First-principles data

Calculations on N on O's site in La2Si2O7 (P1) (site 1a at 0.56 0.63 0.11) with r2SCAN with HSE06 band edges yield a (+2/+3) CTL below the CBM of 5.83 eV, a (−1/0) CTL above the VBM of 2.09 eV and a (−1/0) CTL below the CBM of 4.07 eV.

Calculations on Ho incorporated on the Ba sublattice in barium nitride hydride (R-3m) with r2SCAN with HSE06 band edges (remark: further charges may be stable; 4f levels left out) yield a (0/+1) CTL below the CBM of 0.00 eV.

With HSE06, we obtain for In on P's site in wurtzite InP (P63mc) a (+1/+2) CTL below the CBM of 1.31 eV, a (0/+1) CTL above the VBM of 0.58 eV, a (0/+1) CTL below the CBM of 0.90 eV, a (−1/0) CTL above the VBM of 0.93 eV and a (−1/0) CTL below the CBM of 0.55 eV.

With HSE06, we obtain for Sn on Mg's site in MgSnN2 (Pna21) (remark: further charges may be stable) a (+1/+2) CTL below the CBM of 0.12 eV, a (0/+1) CTL above the VBM of 2.24 eV and a (0/+1) CTL below the CBM of 0.03 eV.